Simulation summary

cobalt triphosphide skutterudite; rev-vdW-DF2; conventional cell volume (Z = 8): 458.2 Å³; volume per atom: 14.32 Å³
AlIn4As5 (space group No. 8); DFT (PBEsol); conventional cell volume: 543.8 Å³; number of formula units Z: 2
Zr2HfO6 (space group No. 141); DFT (r2SCAN); unit cell volume: 512.6 Å³; number of formula units Z: 4
Cd3SnSe4 (space group No. 139); PET-MAD-S 1.6 (machine-learned potential); cell volume (Z = 2): 382.9 Å³; volume per atom: 23.93 Å³